Simulation summary

crystal  space group  system  experimental value  theory  remark  magnetic moment [μB/atom]
antiperovskite Ti₃AlN  -  -  -  r2SCAN  -  0.00
Ag₂ZnSnSe₂S₂  C2  -  -  r2SCAN+rVV10  -  0.00
Ba₃CaCuSi₆O₁₇  Ama2  -  -  r2SCAN  -  0.04
caesium nickel fluoride  Pm3̄m  -  CsNiF3 (phase not stated): saturation moment per atom = 0.12 μB (4.2 K, not the form ordering near 2.7 K)  HSE06  -  0.00
CeAu₆Si₂  P4/mmm  -  -  r2SCAN  -  0.10
YbSiF7  P21  -  -  r2SCAN  -  0.11
Hf₂Co₃Ni₄  C2/m  -  -  optPBE-vdW  -  0.28
Ruddlesden-Popper Sr₃Fe₂O₆  -  (101) facet, film thickness 3.7 Å  -  r2SCAN+rVV10  not the ground state  0.91
Cs₃U₂SCl₁₀  I4/mmm  -  -  r2SCAN+U  -  0.19
ordered RbMo₀.₅W₀.₅Cl₆  R3̄m  -  -  r2SCAN  -  0.12
K3NpO4(O2)2  P21/c  -  -  r2SCAN  -  0.00
NbCu₂  Fd3̄m  -  -  PBEsol  -  0.24